| crystal | symmetry | case | functional | coherence length without defects [nm] | spread of the superconducting gap over the Fermi surface in r2SCAN, with any correction for spin-orbit coupling [%] | product of λ and the phonons' mean square energy in r2SCAN, with any correction for spin-orbit coupling [meV²] |
|---|---|---|---|---|---|---|
| RuTa8 | R-3 | spin-orbit: if heavy | Eliashberg theory (on r2SCAN's linear response, with PBEsol's spin-orbit correction) | 125.8 | 28 | 156 |